compound, space group, system, functional, strain perpendicular to the (001) plane [%]
HfO₈TiZr₂, I4̄2m, +1% (001) biaxial strain, HSE, -0.583
GeO₄Ti, I4̄m2, -1% (001) biaxial strain, r²SCAN, 1.164